Simulation summary

- orthorhombic Ag4Cl3F [Pmmn]: r2SCAN first-neighbor distance r(Ag–F) 2.27 Å, first-neighbor distance r(Ag–Cl) 2.43 Å
- trigonal Sm2O2(CN2) [P-3m1], electron carriers: HSE06 Seebeck coefficient S at T = 300 K and doping concentration 1e+18 cm⁻³ -469 uV/K, Seebeck coefficient S at T = 300 K and doping concentration 1e+19 cm⁻³ -275 uV/K, Seebeck coefficient S at T = 300 K and doping concentration 1e+20 cm⁻³ -115 uV/K, Seebeck coefficient S at T = 300 K and doping concentration 1e+21 cm⁻³ -65 uV/K
- Cs3Ca2PaSe6 [C2/m]: r²SCAN+rVV10 n(Cs 5p) per atom summed over filled states 6.0, band center ε_5p − E_VBM of occupied Cs states -7.93 eV, n(Pa 6d) per atom summed over filled states 2.8, n(Pa 5f) per atom summed over filled states 1.7, band center ε_5f − E_VBM of occupied Pa states -0.56 eV, n(Se 4p) per atom summed over filled states 5.0
- tetragonal HfCo2SiB [I4mm]: r2SCAN reflectivity (450 nm) 45 %, reflectivity (550 nm) 50 %, reflectivity (633 nm) 54 %, reflectivity (650 nm) 55 %
- trigonal RbAgTiBr6 [P312]: HSE06 calculated bandgap 2.04 eV
- P63/mmc Ti(0001) on P6322 BaAl2O4(0001): r²SCAN+rVV10 d_min (film–substrate) 1.99 Å, interfacial dipole energy 1.85 eV
- monoclinic Sc2Tc2C3 [C2/m], (0 0 1)-oriented surface: r2SCAN E_surf 1.93 J/m^2
- trigonal SrMn2Sb2 [P-3m1]: r²SCAN+rVV10 Sr root mean square displacement (1D RMSD) at 0 K 0.045 Å, Mn root mean square displacement (1D RMSD) at 0 K 0.050 Å, Sb root mean square displacement (1D RMSD) at 0 K 0.039 Å
- SrLaFeRuO6 [Pc]: r²SCAN+U modulus of rigidity 74.3 GPa, Young modulus 196 GPa, Poisson's ratio (μ) 0.32, theoretical density 6.52 g cm⁻³, B 177 GPa, universal anisotropy index A^U 0.15
- tetragonal Ba2TmCu3O6 [P4/mmm]: r2SCAN total magnetic moment μ_tot excluding 4f electrons 0.00 μB per formula unit
- monoclinic SrYBi3Nb2O11Te [P2_1], gap: HSE06, wavelength: 248, period: 100, width: 30, height: 150: r²SCAN with the gap of HSE06, with independent particles n_film(248 nm) 2.64, extinction coefficient κ of the film at a wavelength of 248 nm 1.64
- MnCo5Zn6 [Immm]: r2SCAN atomic volume 12.4 Å³ per atom